{"compound": "Sc3CoRu2Ga3", "space_group": "P-62m", "method": "r²SCAN", "second-order elastic constant C11 [GPa]": 187, "second-order elastic constant C12 [GPa]": 124, "second-order elastic constant C13 [GPa]": 104, "second-order elastic constant C33 [GPa]": 154, "second-order elastic constant C44 [GPa]": 56.8}
{"compound": "Al2 Cr1 Zn1", "space_group": "I-4m2, No. 119", "method": "r²SCAN", "second-order elastic constant C11 [GPa]": 148, "second-order elastic constant C12 [GPa]": 64.1, "second-order elastic constant C13 [GPa]": 57.7, "second-order elastic constant C33 [GPa]": 209, "second-order elastic constant C44 [GPa]": 82.8, "second-order elastic constant C66 [GPa]": 101}
{"compound": "CsTmSiS4", "space_group": "P212121", "method": "r2SCAN+rVV10 and r2SCAN", "second-order elastic constant C11 [GPa]": 64.0, "second-order elastic constant C12 [GPa]": 16.8, "second-order elastic constant C13 [GPa]": 10.7, "second-order elastic constant C22 [GPa]": 80.7, "second-order elastic constant C23 [GPa]": 11.7, "second-order elastic constant C33 [GPa]": 52.7}
{"compound": "Ti2Sn", "space_group": "P63/mmc", "method": "r²SCAN", "second-order elastic constant C11 [GPa]": 224, "second-order elastic constant C12 [GPa]": 103, "second-order elastic constant C13 [GPa]": 44.6, "second-order elastic constant C33 [GPa]": 262, "second-order elastic constant C44 [GPa]": 56.5}
{"compound": "Ge2 O7 V2", "space_group": "C2/c, No. 15", "method": "r2SCAN+U", "second-order elastic constant C11 [GPa]": 91.0, "second-order elastic constant C12 [GPa]": 77.1, "second-order elastic constant C13 [GPa]": 78.5, "second-order elastic constant C22 [GPa]": 207, "second-order elastic constant C23 [GPa]": 121, "second-order elastic constant C33 [GPa]": 200}
{"compound": "Ga2 La2 Pd1", "space_group": "C2/m, No. 12", "method": "r²SCAN", "second-order elastic constant C46 [GPa]": 3.6}
{"compound": "Ga3 Pd4 Sc1 Sr2", "space_group": "P-4m2, No. 115", "method": "r²SCAN", "second-order elastic constant C11 [GPa]": 95.4, "second-order elastic constant C12 [GPa]": 61.7, "second-order elastic constant C13 [GPa]": 75.5, "second-order elastic constant C33 [GPa]": 113, "second-order elastic constant C44 [GPa]": 29.9, "second-order elastic constant C66 [GPa]": 20.3}
{"compound": "Ni1 Sc2 Sn1", "space_group": "P21/m, No. 11", "method": "r²SCAN", "second-order elastic constant C44 [GPa]": 60.3, "second-order elastic constant C55 [GPa]": 36.4, "second-order elastic constant C66 [GPa]": 72.8, "second-order elastic constant C15 [GPa]": 15.9, "second-order elastic constant C25 [GPa]": 3.4, "second-order elastic constant C35 [GPa]": -20.7}
{"compound": "Sc2CuGa3", "space_group": "Pmm2", "method": "r²SCAN", "second-order elastic constant C11 [GPa]": 121, "second-order elastic constant C12 [GPa]": 59.7, "second-order elastic constant C13 [GPa]": 57.4, "second-order elastic constant C22 [GPa]": 204, "second-order elastic constant C23 [GPa]": 62.4, "second-order elastic constant C33 [GPa]": 209}
{"compound": "Ca5 N2 Sn3 Sr2", "space_group": "Cmmm, No. 65", "method": "r²SCAN", "second-order elastic constant C11 [GPa]": 99.1, "second-order elastic constant C12 [GPa]": 32.3, "second-order elastic constant C13 [GPa]": 18.8, "second-order elastic constant C22 [GPa]": 81.5, "second-order elastic constant C23 [GPa]": 20.7, "second-order elastic constant C33 [GPa]": 109}
{"compound": "Co1 Sn2", "space_group": "Cmce, No. 64", "method": "r²SCAN", "second-order elastic constant C11 [GPa]": 176, "second-order elastic constant C12 [GPa]": 34.8, "second-order elastic constant C22 [GPa]": 172, "second-order elastic constant C33 [GPa]": 159}
{"compound": "Pt1 Te2 Ti6", "space_group": "P-62m, No. 189", "method": "r²SCAN", "second-order elastic constant C11 [GPa]": 218, "second-order elastic constant C12 [GPa]": 110, "second-order elastic constant C13 [GPa]": 87.5, "second-order elastic constant C33 [GPa]": 195, "second-order elastic constant C44 [GPa]": 63.0}
{"compound": "C10H10N4O2", "space_group": "C2/c, No. 15", "method": "r2SCAN+rVV10", "second-order elastic constant C46 [GPa]": -0.4}
{"compound": "Ca5 In2", "space_group": "R-3m, No. 166", "method": "r²SCAN", "second-order elastic constant C11 [GPa]": 55.0, "second-order elastic constant C12 [GPa]": 24.3, "second-order elastic constant C13 [GPa]": 10.4, "second-order elastic constant C33 [GPa]": 60.6, "second-order elastic constant C44 [GPa]": 21.8, "second-order elastic constant C14 [GPa]": -0.9}
{"compound": "Mg1 O3 V1", "space_group": "Cmcm, No. 63", "method": "r2SCAN+U", "second-order elastic constant C11 [GPa]": 233, "second-order elastic constant C12 [GPa]": 79.3, "second-order elastic constant C13 [GPa]": 35.9, "second-order elastic constant C22 [GPa]": 194, "second-order elastic constant C23 [GPa]": 85.8, "second-order elastic constant C33 [GPa]": 248}
{"compound": "Au1 La2 N1", "space_group": "Cmcm, No. 63", "method": "r²SCAN", "second-order elastic constant C44 [GPa]": 28.2, "second-order elastic constant C55 [GPa]": 38.5, "second-order elastic constant C66 [GPa]": 19.4}
{"compound": "Ti12NiZn3", "space_group": "P4/mmm", "method": "r²SCAN", "second-order elastic constant C11 [GPa]": 147, "second-order elastic constant C12 [GPa]": 82.2, "second-order elastic constant C13 [GPa]": 94.0, "second-order elastic constant C33 [GPa]": 162, "second-order elastic constant C44 [GPa]": 45.8, "second-order elastic constant C66 [GPa]": 55.6}
{"compound": "O1 Pb1", "space_group": "Pnma, No. 62", "method": "r2SCAN+rVV10", "second-order elastic constant C11 [GPa]": 35.5, "second-order elastic constant C12 [GPa]": 14.6, "second-order elastic constant C13 [GPa]": 12.9, "second-order elastic constant C22 [GPa]": 109, "second-order elastic constant C23 [GPa]": 8.8, "second-order elastic constant C33 [GPa]": 49.1}
{"compound": "Hf2 Ir3 Si1", "space_group": "R-3m, No. 166", "method": "r²SCAN", "second-order elastic constant C11 [GPa]": 455, "second-order elastic constant C12 [GPa]": 149, "second-order elastic constant C13 [GPa]": 149, "second-order elastic constant C33 [GPa]": 468, "second-order elastic constant C44 [GPa]": 78.9, "second-order elastic constant C14 [GPa]": -1.5}
{"compound": "Al3 Cu2 Sr1", "space_group": "Cmcm, No. 63", "method": "r²SCAN", "second-order elastic constant C44 [GPa]": 70.7, "second-order elastic constant C55 [GPa]": 62.2, "second-order elastic constant C66 [GPa]": 52.2}
{"compound": "Al20 Th1 V2", "space_group": "Fd-3m, No. 227", "method": "r²SCAN", "second-order elastic constant C11 [GPa]": 188, "second-order elastic constant C12 [GPa]": 60.9, "second-order elastic constant C44 [GPa]": 77.9}
{"compound": "C9H8CuN4O3", "space_group": "P-1, No. 2", "method": "r2SCAN+rVV10", "second-order elastic constant C11 [GPa]": 25.5, "second-order elastic constant C12 [GPa]": 8.2, "second-order elastic constant C13 [GPa]": 9.2, "second-order elastic constant C22 [GPa]": 31.2, "second-order elastic constant C23 [GPa]": 24.3, "second-order elastic constant C33 [GPa]": 32.8}
{"compound": "Ga8 Rh1 Sc2", "space_group": "P4/mmm, No. 123", "method": "r²SCAN", "second-order elastic constant C11 [GPa]": 170, "second-order elastic constant C12 [GPa]": 42.1, "second-order elastic constant C13 [GPa]": 64.9, "second-order elastic constant C33 [GPa]": 174, "second-order elastic constant C44 [GPa]": 46.1, "second-order elastic constant C66 [GPa]": 33.6}
{"compound": "Cu2 Ga2 Sc1", "space_group": "Immm, No. 71", "method": "r²SCAN", "second-order elastic constant C11 [GPa]": 114, "second-order elastic constant C12 [GPa]": 79.1, "second-order elastic constant C13 [GPa]": 91.8, "second-order elastic constant C22 [GPa]": 208, "second-order elastic constant C23 [GPa]": 61.1, "second-order elastic constant C33 [GPa]": 205}